Calculated properties

Calculations on hexagonal ScNi2Si in #194 with DFT (r2SCAN) yield a bulk elastic modulus of 150 GPa.
Calculations on tetragonal Nb3W2 in #139 with DFT (PBEsol) yield a bulk elastic modulus of 233 GPa.
With PET-OMat-S (machine-learned potential), we obtain for orthorhombic In8Al2AsPSb8 in #21 a bulk elastic modulus of 42 GPa.
With DFT (r2SCAN), we obtain for tetragonal LaIrIn5 in #123 a bulk elastic modulus of 77 GPa.